Q: What does r2SCAN give for BaY2Mo4O16 (C2/c)?
A: The electron effective mass is 15.00 mₑ.